Calculated properties

At the PBE level, O8SiSn3 (Cmmm) shows a cell volume of 271.1 Å³ and a number of formula units Z of 2. According to PBE, ordered Sn0.5Ge0.3Si0.2 (Cm) has a cell volume (20 atoms) of 581.5 Å³. At the r2SCAN level, C2NbW (Pmm2) shows a cell volume (4 atoms) of 43.92 Å³. At the PBE level, Co3Pd (P-6m2) shows a cell volume (4 atoms) of 48.69 Å³ and a volume per atom of 12.17 Å³. At the SCAN level, SSe2Sn3 (P-3m1) shows a cell volume (6 atoms) of 156.9 Å³ and a volume per atom of 26.15 Å³. At the LDA level, ordered GaSe0.5S0.5 (R3m) shows a cell volume (hexagonal axes) of 265.8 Å³ and a number of atoms in the cell of 12. At the r²SCAN+rVV10 level, half-Heusler MgCuSb (F-43m) shows a cell volume (Z = 4) of 234.1 Å³. According to r2SCAN, ordered Mg0.25Zn0.75S0.25Te0.75 (Amm2) has a cell volume (16 atoms) of 438.6 Å³ and a volume per atom of 27.41 Å³. At the HSE06 level, Ag3Cu4Hf4Pd (I4mm) shows a cell volume of 401.5 Å³, a number of atoms in the cell of 24 and a volume per atom of 16.73 Å³. According to r2SCAN, ThUAs2 (P4/mmm) has a cell volume of 107.2 Å³ and a number of formula units Z of 1. At the r²SCAN+rVV10 level, CsS5ScU (Cmcm) shows a cell volume (32 atoms) of 821.1 Å³ and a volume per atom of 25.66 Å³. At the PET-OMAD-S (machine-learned potential) level, Be5Sc (P6/mmm) shows a cell volume (6 atoms) of 61.51 Å³.